We ran r2SCAN on SrTa2N3 (space group P6_3/mcm) and found that its total magnetic moment per formula unit is 0.00 μB.